DFT results

crystal & space group & method & electron mass (at 4° from a) [m_e] & electron mass (along b) [m_e] & electron mass (at 4° from the normal to the ab plane) [m_e] \\
\hline
C$_2$H$_5$N$_5$ & P2$_1$/c & r2SCAN+rVV10 & 1.3 & 2.4 & 2.7 \\